First-principles data

Ca₂MnV₃O₆ [C2/m, no. 12]
functional: r²SCAN
volume of the unit cell (Z = 2): 265.7 Å³

rock-salt SnAs
functional: PBEsol
volume of the unit cell: 186.4 Å³
number of formula units Z: 4
volume per atom: 23.30 Å³

Ru₄RhAl₅ [P4/mmm, no. 123]
functional: PET-OMAD-S (machine-learned potential)
volume of the unit cell (Z = 1): 131.3 Å³

Zr₂TlC [P6₃/mmc, no. 194]
functional: LDA
volume of the unit cell: 141.2 Å³
number of atoms in the cell: 8
volume per atom: 17.65 Å³

Li₃PtPb [R3m, no. 160]
functional: r²SCAN
volume of the unit cell (hexagonal axes, 15 atoms): 252.1 Å³

rock-salt HfC
functional: vdW-DF2
volume of the unit cell: 105.4 Å³
number of atoms in the cell: 8
volume per atom: 13.17 Å³

V₃B₃C [Cmcm, no. 63]
functional: r²SCAN
volume of the unit cell: 237.4 Å³
number of formula units Z: 4

Co6Ni4Pd3Cu11 [P2/m]
functional: r²SCAN
volume of the unit cell: 278.6 Å³
number of formula units Z: 1

Ca3La2Th4Sb9 [Immm]
functional: r²SCAN
volume of the unit cell (Z = 2): 1200 Å³
volume per atom: 33.34 Å³

WTaMo₄ [Cmmm, no. 65]
functional: PBEsol
volume of the unit cell: 188.5 Å³
number of atoms in the cell: 12

TcCl3 [C2/m]
functional: r2SCAN+D3(BJ)
volume of the unit cell (Z = 4): 343.3 Å³

Na4MgTe2Cl2 [I4/mmm]
functional: PET-OMat-S+D3(BJ) (machine-learned potential)
volume of the unit cell (Z = 2): 444.8 Å³

Cd₅ZnS₆ [R3, no. 146]
functional: PBEsol
volume of the unit cell (hexagonal axes, Z = 3): 855.8 Å³

TaNbP₂ [P6̄m2, no. 187]
functional: r2SCAN+rVV10
volume of the unit cell: 63.20 Å³
number of formula units Z: 1
volume per atom: 15.80 Å³

CuCd₂GaS₄ [I4̄, no. 82]
functional: r²SCAN
remark: doubtful: two programs disagree under PBEsol
volume of the unit cell (16 atoms): 347.6 Å³

InGaSeS₂ [Cmc2₁, no. 36]
functional: r2SCAN+rVV10
volume of the unit cell: 467.4 Å³
number of formula units Z: 4
volume per atom: 23.37 Å³

SnSi₉ [I4̄, no. 82]
functional: SevenNet-0 (machine-learned potential)
volume of the unit cell: 429.5 Å³
number of formula units Z: 2

AlS [Imm2, no. 44]
functional: r²SCAN
volume of the unit cell: 187.4 Å³
number of formula units Z: 4

YHfN2 [R-3m]
functional: SevenNet-0 (machine-learned potential)
volume of the unit cell (hexagonal axes, 12 atoms): 156.4 Å³
volume per atom: 13.03 Å³

tetragonal ZrOS
functional: PBEsol
volume of the unit cell (Z = 2): 80.63 Å³

Ni4CdGe [P-6m2]
functional: WC
volume of the unit cell (6 atoms): 74.71 Å³

MoZrN₂ [P4/mmm, no. 123]
functional: PBEsol
volume of the unit cell: 43.30 Å³
number of formula units Z: 1

CsSrAs [P4/nmm, no. 129]
functional: r²SCAN
volume of the unit cell: 249.2 Å³
number of atoms in the cell: 6
volume per atom: 41.53 Å³

Lu₃O₄Br [P4/mmm, no. 123]
functional: MACE-MPA-0 (machine-learned potential)
volume of the unit cell: 128.0 Å³
number of formula units Z: 1
volume per atom: 16.01 Å³